Simulation summary

La3Y2Ge3 [P6_3/mcm, no. 193]; DFT (r2SCAN); resistivity times mean free path along worst axis: 43.0 ×10⁻¹⁶ Ω m²; spin polarisation of current: 2 %
LiErSn [P6_3mc, no. 186]; DFT (r2SCAN); resistivity times mean free path along worst axis: 67.6 ×10⁻¹⁶ Ω m²
LaNi3AuGa [P2/m, no. 10]; DFT (r2SCAN); resistivity times mean free path along worst axis: 19.5 ×10⁻¹⁶ Ω m²
MoO2F [Cm, no. 8]; r2SCAN+U; resistivity times mean free path along worst axis: 553 ×10⁻¹⁶ Ω m²